Simulation summary

formula  functional  result
vertical In2Se3-tet/WSe2 heterostructure of monolayers  r²SCAN+rVV10 with HSE06 band edges  barrier height for electrons going from WSe2 to In2Se3-tet -0.452 eV
vertical MoSi2N4/GeS heterostructure of monolayers  r²SCAN+rVV10 with HSE06 band edges  barrier height for electrons going from GeS to MoSi2N4 -0.500 eV
vertical LaOI/SnS2 heterostructure of monolayers  r²SCAN+rVV10 with HSE06 band edges  barrier height for electrons going from SnS2 to LaOI 2.44 eV